Computed values

r²SCAN predicts that monoclinic Ba(N3)Cl (space group P21/m, No. 11) (at a temperature of 300 K) has a κ_ph of 1.8 W/m-K, an isotopically pure lattice thermal conductivity of 1.8 W/m-K, a lattice contribution to the thermal conductivity with 100 nm grains of 1.5 W/m-K, a thermal diffusivity α (lattice only) of 1.1 mm²/s and a C_V of 1.64 MJ/(m³ K).

r2SCAN+rVV10 predicts that OsAl2(001) (I4/mmm) on top of Zr3GeO8(001) (I-42m) has a work of interfacial separation of 2.36 J/m^2, a minimum interfacial distance of 1.73 Å and an interfacial dipole energy of -0.92 eV.

r2SCAN+rVV10 predicts that triclinic C34H24Cl2O6 (space group P-1, No. 2) has a VB1–VB2 splitting of 0.02 eV.

r²SCAN gives monoclinic Tl3In(AsO4)2 (space group C2/m, No. 12) an energy above the convex hull of 16 meV per atom, a cohesive energy of 4.00 eV atom⁻¹, a volumetric mass density of 7.33 g cm⁻³ and a spin-orbit-corrected formation energy per atom of -1.308 eV atom⁻¹.